Simulation summary

Task: estimate the DFT-LDA result for LiSe8 in P-1.
Answer: unit-cell volume 211.6 Å³ and number of atoms in the cell 9

Task: estimate the SevenNet-0 (machine-learned potential) result for BeZnSe2 in I-42d.
Answer: unit-cell volume 326.6 Å³ and number of formula units Z 4